film of PbTiO3(100) (P4mm) on AlNbO4(001) (C2/m); r²SCAN+rVV10 with HSE06 band edges; valence band offset ΔEv (positive if lower in the substrate) 1.40 eV; conduction band offset ΔEc (positive if lower in the substrate) -0.862 eV
film of CdZnTe2(100) (P-4m2) [zincblende (110)] on BaTiSi3O9(0001) (P-6c2); r²SCAN+rVV10 with HSE06 band edges; valence band offset ΔEv (positive if lower in the substrate) 2.56 eV; conduction band offset ΔEc (positive if lower in the substrate) -0.976 eV
film of MgSe2(100) (Pa-3) on Er2O2Se(0001) (P-3m1); r²SCAN+rVV10 with HSE06 band edges (remark: 4f levels left out); valence band offset ΔEv (positive if lower in the substrate) -0.98 eV; conduction band offset ΔEc (positive if lower in the substrate) -1.28 eV
film of LiZnN(100) (F-43m) on YN(100) (Fm-3m); r²SCAN+rVV10 with HSE06 band edges; valence band offset ΔEv (positive if lower in the substrate) -0.0614 eV; conduction band offset ΔEc (positive if lower in the substrate) 0.773 eV
film of InGaAs2(100) (P-4m2) [zincblende (110)] on CdS(110) (F-43m); r²SCAN+rVV10 with HSE06 band edges; valence band offset ΔEv (positive if lower in the substrate) 1.44 eV; conduction band offset ΔEc (positive if lower in the substrate) -0.108 eV
film of InAs(110) (F-43m) on AlInAs2(100) (P-4m2) [zincblende (110)], coincidence cell 3; r²SCAN+rVV10 with HSE06 band edges (remark: this method missed its lab check); valence band offset ΔEv (positive if lower in the substrate) 0.21 eV; conduction band offset ΔEc (positive if lower in the substrate) -0.89 eV
film of RbF(100) (Fm-3m) on BaZnOS(010) (Cmcm); r²SCAN+rVV10 with HSE06 band edges; valence band offset ΔEv (positive if lower in the substrate) -3.35 eV; conduction band offset ΔEc (positive if lower in the substrate) 1.01 eV
film of BaF2(111) (Fm-3m) on AlP(110) (F-43m); r²SCAN+rVV10 with HSE06 band edges; valence band offset ΔEv (positive if lower in the substrate) -5.47 eV; conduction band offset ΔEc (positive if lower in the substrate) 1.10 eV
film of K2Se(110) (Fm-3m) on SiO2(10-10) (P3_221), coincidence cell 2; r²SCAN+rVV10 with HSE06 band edges; valence band offset ΔEv (positive if lower in the substrate) 3.78 eV; conduction band offset ΔEc (positive if lower in the substrate) -1.12 eV
film of Ga2AsP(100) (P-4m2) [zincblende (110)] on RuP2(010) (Pnnm); r²SCAN+rVV10 with HSE06 band edges; valence band offset ΔEv (positive if lower in the substrate) -0.0284 eV; conduction band offset ΔEc (positive if lower in the substrate) 0.685 eV
film of Sr3P2O8(01-12) (R-3m) on GaSb(110) (F-43m); r²SCAN+rVV10 with HSE06 band edges; valence band offset ΔEv (positive if lower in the substrate) -3.37 eV; conduction band offset ΔEc (positive if lower in the substrate) 3.55 eV
film of CaIr2P2(10-10) (P3_221) on HfO2(101) (P4_2/nmc); r²SCAN+rVV10 with HSE06 band edges; valence band offset ΔEv (positive if lower in the substrate) 4.04 eV; conduction band offset ΔEc (positive if lower in the substrate) -1.60 eV